{"formula": "CsK₂PdF₅", "sg": "P4/mbm", "xc": "r²SCAN", "upper limit of the phonon spectrum [cm-1]": 571, "highest LO phonon frequency at Γ [cm-1]": 570, "average phonon frequency ⟨ω⟩ [cm-1]": 195, "Debye temperature from the mean phonon frequency [K]": 374, "largest frequency gap in the phonon band structure [cm-1]": 216, "vibrational zero-point energy [meV per atom]": 36.3}
{"formula": "Hf2Fe3Ge", "sg": "P63/mmc", "xc": "r²SCAN", "spontaneous magnetization [T]": 0.61, "P(EF) [%]": 25}
{"formula": "KInUCl₆", "sg": "P3̄1c", "xc": "r2SCAN+U", "hole effective mass mh* in the (001) plane [m_e]": 3.3, "hole effective mass along c [m_e]": 33}
{"formula": "MgPd₆Cu", "sg": "P4/mmm", "xc": "r²SCAN", "volume per atom [Å³ per atom]": 15}